Computed values

DFT-HSE06 run on amorphous Hf2Si2N2O5, Si-on-O antisite (Si_O), mean value for the sites sampled (remark: this method failed its lab check in oxides; a learned potential made the glass) finished: transition level ε(+2/+1) measured from the VBM = 2.96 eV, transition level ε(+2/+1) measured down from the CBM = 1.42 eV, transition level ε(+1/0) measured from the VBM = 2.22 eV, transition level ε(+1/0) measured down from the CBM = 2.16 eV, transition level ε(0/-1) measured from the VBM = 3.62 eV, transition level ε(0/-1) measured down from the CBM = 0.77 eV
DFT-HSE06 run on germanium, pair made of P at a substitutional site and Bi at a substitutional site (P_Ge–Bi_Ge) finished: transition level ε(+2/0) measured from the VBM = 0.28 eV, transition level ε(+2/0) measured down from the CBM = 0.47 eV
DFT-HSE06 run on monoclinic dibarium titanate, Ti self-interstitial (Ti_i) finished: transition level ε(+4/+3) measured from the VBM = 2.26 eV, transition level ε(+4/+3) measured down from the CBM = 3.51 eV, transition level ε(+3/+2) measured from the VBM = 3.62 eV, transition level ε(+3/+2) measured down from the CBM = 2.15 eV, transition level ε(+2/+1) measured from the VBM = 4.38 eV, transition level ε(+2/+1) measured down from the CBM = 1.38 eV
PBE0 run on β-Ga2O3 in C2/m, C on O's site next to Cl on O's site finished: transition level ε(+1/-1) measured from the VBM = 3.61 eV
r²SCAN with HSE06 band edges run on monoclinic Ag4HgGe2S7 in Cc, Ge vacancy (V_Ge), crystallographic site 4a located at 0.35, 0.33, 0.78 (remark: further charges may be stable) finished: transition level ε(+2/+1) measured from the VBM = 0.49 eV, transition level ε(+2/+1) measured down from the CBM = 1.14 eV, transition level ε(+1/0) measured from the VBM = 0.99 eV, transition level ε(+1/0) measured down from the CBM = 0.64 eV, transition level ε(0/-2) measured from the VBM = 1.03 eV, transition level ε(0/-2) measured down from the CBM = 0.59 eV
r²SCAN with HSE06 band edges run on half-Heusler ScPdSb in F-43m, O on the Sb site (O_Sb) finished: transition level ε(0/-1) measured from the VBM = 0.02 eV, transition level ε(0/-1) measured down from the CBM = 0.45 eV
DFT-HSE06 run on monoclinic LiTlHPO3 in C2, P vacancy (V_P) finished: transition level ε(-2/-3) measured from the VBM = 3.18 eV, transition level ε(-2/-3) measured down from the CBM = 1.96 eV
DD-RSH-CAM run on trigonal barium metatantalate in P-31m, W on the Ta site (W_Ta) finished: transition level ε(+1/0) measured from the VBM = 4.44 eV, transition level ε(+1/0) measured down from the CBM = 3.19 eV, transition level ε(0/-1) measured from the VBM = 5.81 eV, transition level ε(0/-1) measured down from the CBM = 1.82 eV, transition level ε(-1/-2) measured from the VBM = 6.20 eV, transition level ε(-1/-2) measured down from the CBM = 1.43 eV
r²SCAN with HSE06 band edges run on SrMoO4 in P21/c, La on Sr's site (remark: further charges may be stable) finished: transition level ε(+1/0) measured from the VBM = 4.81 eV, transition level ε(+1/0) measured down from the CBM = 0.93 eV
DD-RSH-CAM run on SrY2O4 in Pnma, Y on Sr's site (remark: further charges may be stable) finished: transition level ε(+1/0) measured from the VBM = 6.07 eV, transition level ε(+1/0) measured down from the CBM = 0.74 eV, transition level ε(0/-1) measured from the VBM = 6.34 eV, transition level ε(0/-1) measured down from the CBM = 0.47 eV
r²SCAN+rVV10 with HSE06 band edges run on SeO2 in P42/mbc, O vacancy, site 8h at 0.06 0.83 0 (remark: further charges may be stable; The perfect crystal gains by a distortion that a defect or a carrier set off in another calculation, so it is probably unstable at 0 K, and these numbers are for the undistorted form) finished: transition level ε(+2/+1) measured from the VBM = 1.40 eV, transition level ε(+2/+1) measured down from the CBM = 3.67 eV, transition level ε(+1/0) measured from the VBM = 1.66 eV, transition level ε(+1/0) measured down from the CBM = 3.41 eV
DFT-HSE06 run on cadmium(II) telluride, pair made of In on the Cd site and Cl on the Te site (In_Cd–Cl_Te) finished: transition level ε(+2/0) measured from the VBM = 0.99 eV, transition level ε(+2/0) measured down from the CBM = 0.53 eV
DFT-HSE06 run on hexagonal Sr4Ta2O9 in P63/m, Sr self-interstitial (Sr_i) (remark: further charges may be stable) finished: transition level ε(+2/+1) measured from the VBM = 4.35 eV, transition level ε(+2/+1) measured down from the CBM = 1.54 eV, transition level ε(+1/0) measured from the VBM = 4.49 eV, transition level ε(+1/0) measured down from the CBM = 1.40 eV
DFT-HSE06 run on orthorhombic ordered Cd0.2Zn0.8Te0.8Se0.2 in Imm2, Li on the Zn site (Li_Zn), 4d site at (0, 0.4, 0.03) finished: transition level ε(0/-1) measured from the VBM = 0.04 eV, transition level ε(0/-1) measured down from the CBM = 1.98 eV
DFT-HSE06 run on triclinic barium hexafluoroarsenate in P1, interstitial H (H_i) finished: transition level ε(+1/-1) measured from the VBM = 5.15 eV, transition level ε(+1/-1) measured down from the CBM = 2.90 eV
DFT-HSE06 run on tetragonal ordered Mg0.5Hg0.5Se in P-4m2, Al on the Mg site (Al_Mg) finished: transition level ε(+1/0) measured from the VBM = 1.50 eV, transition level ε(+1/0) measured down from the CBM = 0.01 eV
DFT-HSE06 run on Sr3GeO in Pnma, N on Ge's site finished: transition level ε(+1/0) measured from the VBM = 0.40 eV, transition level ε(+1/0) measured down from the CBM = 0.33 eV, transition level ε(0/-1) measured from the VBM = 0.72 eV, transition level ε(0/-1) measured down from the CBM = 0.01 eV
DFT-HSE06 run on Ba3Ti2O7 in Fmm2, Ti vacancy (remark: further charges may be stable) finished: transition level ε(+2/0) measured from the VBM = 1.07 eV, transition level ε(+2/0) measured down from the CBM = 2.80 eV, transition level ε(0/-3) measured from the VBM = 1.44 eV, transition level ε(0/-3) measured down from the CBM = 2.43 eV, transition level ε(-3/-4) measured from the VBM = 1.49 eV, transition level ε(-3/-4) measured down from the CBM = 2.38 eV
r²SCAN+rVV10 with HSE06 band edges run on monoclinic Ag2CdSiTe2Se2 in C2, Se vacancy (V_Se) finished: transition level ε(0/-1) measured from the VBM = 1.09 eV, transition level ε(0/-1) measured down from the CBM = 0.24 eV
DD-RSH-CAM run on monoclinic Al4GeO8 in C2/m, Ge self-interstitial (Ge_i) (remark: further charges may be stable) finished: transition level ε(+4/+2) measured from the VBM = 2.90 eV, transition level ε(+4/+2) measured down from the CBM = 5.24 eV, transition level ε(+2/0) measured from the VBM = 5.27 eV, transition level ε(+2/0) measured down from the CBM = 2.87 eV
DD-RSH-CAM run on orthorhombic ordered Mg0.25Zn0.75O in Pmn21, Mg-on-Zn antisite (Mg_Zn), Wyckoff site 4b, x = 0.25, y = 0.33, z = 0.5 finished: transition level ε(+2/0) measured from the VBM = 0.21 eV, transition level ε(+2/0) measured down from the CBM = 4.68 eV
DFT-HSE06 run on rhombohedral ordered Mg0.5Zn0.5Se in R3m, Se self-interstitial (Se_i) finished: transition level ε(+2/+1) measured from the VBM = 0.23 eV, transition level ε(+2/+1) measured down from the CBM = 2.54 eV, transition level ε(+1/0) measured from the VBM = 0.47 eV, transition level ε(+1/0) measured down from the CBM = 2.30 eV
DFT-r2SCAN run on monoclinic HfO2 in P21/c, Si on Hf's site next to Y on Hf's site finished: transition level ε(0/-1) measured from the VBM = 0.41 eV
DFT-HSE06 run on orthorhombic BaPdS2 in Cmcm, S self-interstitial (S_i) finished: transition level ε(+2/0) measured from the VBM = 0.01 eV, transition level ε(+2/0) measured down from the CBM = 1.18 eV